Crystal & Symmetry & Functional & Width of hyperbolic range [eV] & Mean interband ε2 from 800 to 2500 nm \\
\hline
Li2PtH2 & Immm & r2SCAN meta-GGA & 2.71 & 23 \\
ScHfIrGa & P4mm & r2SCAN meta-GGA & 0.00 & 30 \\
Mg3Ir & P63/mmc & r2SCAN meta-GGA & 0.00 & 34 \\
La3Zn2Al9 & Immm & r2SCAN meta-GGA & 0.00 & 49 \\
Hf4ZnC2Sb & P-6m2 & r2SCAN meta-GGA & 0.00 & 41 \\
Ca2Cu3Ga2 & C2/m & r2SCAN meta-GGA & 0.00 & 42 \\
CoTh2Br2 & C2/m & r²SCAN+rVV10 & 0.14 & 9.1 \\
Mg4In2Ga & Immm & r2SCAN meta-GGA & 0.00 & 67 \\
Nb4AuC2O & P-6m2 & r2SCAN meta-GGA & 0.00 & 43 \\
LaMgAuGa2 & Imm2 & r2SCAN meta-GGA & 0.00 & 29 \\
La2Rh4Sn3Bi & P-4m2 & r2SCAN meta-GGA & 0.00 & 36 \\
Hf2ZrMn & P4/mmm & r2SCAN meta-GGA & 0.00 & 50 \\
Pt2Ag2Au5 & P-1 & r2SCAN meta-GGA & 0.00 & 29 \\
LaRuZn4 & Pmma & r2SCAN meta-GGA & 0.00 & 41 \\
Y5AgAl2 & I4/mcm & r2SCAN meta-GGA & 0.00 & 42 \\
ScMg5 & Cmmm & r2SCAN meta-GGA & 0.00 & 52 \\